Formula  Space group  Method  Result
Ta2BP  P63/mmc  AM05  volume of the conventional unit cell (Z = 2) 109.4 Å³; volume per atom 13.67 Å³
tetragonal CaPdSiN  P4/nmm, no. 129  HISS+SOC  unit-cell volume 124.7 Å³; number of formula units Z 2